DFT results

Within r2SCAN, half-Heusler DyPtBi is found to have a unit-cell volume of 298.9 Å³ and a number of atoms in the cell of 12.
Li2TaNbO6 [R-3] was studied in PET-MAD-S 1.6 (machine-learned potential), where its unit-cell volume (hexagonal axes) equals 317.0 Å³ and its number of formula units Z equals 3.
Within AM05, rhombohedral LiCa3OsO6 [R-3c, no. 167] is found to have a unit-cell volume (hexagonal axes, Z = 6) of 786.7 Å³ and a volume per atom of 11.92 Å³.
Within r2SCAN, HP-LaPdSn is found to have a unit-cell volume (9 atoms) of 216.4 Å³.